crystal & method & result \\
\hline
Fd-3m La2Sn2O7(100) on Fd-3m C(100) & r2SCAN+rVV10 & closest atomic contact across the interface 1.22 Å \\
P63/mmc Mo2GaC(0001) on I-42d CuAlTe2(103) & r2SCAN+rVV10 & closest atomic contact across the interface 2.55 Å; interface dipole Δ -0.511 eV \\
P41212 SiO2(100) on I-42d CuInSe2(110) & r2SCAN+rVV10 & closest atomic contact across the interface 2.04 Å \\
fcc Cu (110) on a cubic HfO₂ (110) substrate, lattice match 4 & r2SCAN+rVV10 & closest atomic contact across the interface 2.02 Å; interface dipole Δ 1.20 eV \\
tetragonal NbP (001) on a hexagonal Pt₂Ge (101̄1) substrate & r2SCAN+rVV10 & closest atomic contact across the interface 2.46 Å \\
L21 Co₂FeAl (110) on a spinel Mg₂GeO₄ (110) substrate & r2SCAN+rVV10 & closest atomic contact across the interface 1.83 Å \\
orthorhombic Nb₃B₄ (101) on a cubic In₂O₃ (110) substrate & r2SCAN+rVV10 & closest atomic contact across the interface 1.85 Å; interface dipole Δ -0.292 eV \\
Fm-3m Ag(111) on C2/c CaAl4O7(11-1) & r2SCAN+rVV10 & closest atomic contact across the interface 2.29 Å \\
hexagonal Zr (101̄0) on a monoclinic Ni₃Sn₄ (100) substrate & r2SCAN+rVV10 & closest atomic contact across the interface 2.49 Å \\
bcc Cr (100) on an InSe (0001) [P6₃/mmc] substrate & r2SCAN+rVV10 & closest atomic contact across the interface 2.49 Å; interface dipole Δ -1.36 eV \\
fcc Pd (111) on a hexagonal WS₂ (0001) substrate & r2SCAN+rVV10 & closest atomic contact across the interface 2.41 Å; interface dipole Δ 0.457 eV \\
cubic Laves phase ZrW₂ (111) on a monoclinic Nb₂O₅ (100) substrate & r2SCAN+rVV10 & closest atomic contact across the interface 2.07 Å; interface dipole Δ -1.52 eV \\
fcc Cu (100) on a rhombohedral Ba₂NF (101̄4) substrate & r2SCAN+rVV10 & closest atomic contact across the interface 1.83 Å; interface dipole Δ 2.78 eV \\
Fm-3m TiC(100) on R-3m CaCN2(11-20), fit 2 & r2SCAN+rVV10 & closest atomic contact across the interface 2.37 Å; interface dipole Δ 1.58 eV \\
hexagonal MoN (101̄0) on a cubic Ca (100) substrate & r2SCAN+rVV10 & closest atomic contact across the interface 2.42 Å; ΔΦ (MoN relative to Ca) 1.95 eV \\
cubic BeS (110) on a cubic Y₃Al₅O₁₂ (110) substrate & r2SCAN+rVV10 & closest atomic contact across the interface 1.56 Å \\
Ia-3 In2O3(100) on Fm-3m PbTe(100) & r2SCAN+rVV10 & closest atomic contact across the interface 2.26 Å \\
P63/mmc Hf2S(0001) on Fm-3m SrTe(100), fit 2 & r2SCAN+rVV10 & closest atomic contact across the interface 2.95 Å; interface dipole Δ 2.01 eV \\
fcc Pt (100) on a tetragonal SrMoO₄ (001) substrate & r2SCAN+rVV10 & closest atomic contact across the interface 2.11 Å; interface dipole Δ 1.46 eV \\
cubic ZnGa₂O₄ (100) on a cubic Ge (100) substrate & r2SCAN+rVV10 & closest atomic contact across the interface 1.75 Å; interface dipole Δ 1.06 eV \\
C49 ZrSi₂ (010) on a cubic NaCl (100) substrate & r2SCAN+rVV10 & closest atomic contact across the interface 2.80 Å \\
Im-3m V(100) on P213 RuSi(100) & r2SCAN+rVV10 & closest atomic contact across the interface 2.28 Å; interface dipole Δ -0.850 eV \\
α-Pt₂Si (101) on a C-type Gd₂O₃ (110) substrate & r2SCAN+rVV10 & closest atomic contact across the interface 1.67 Å; interface dipole Δ 2.19 eV \\
cubic SrSe (100) on an orthorhombic PtF₄ (010) substrate & r2SCAN+rVV10 & closest atomic contact across the interface 2.28 Å \\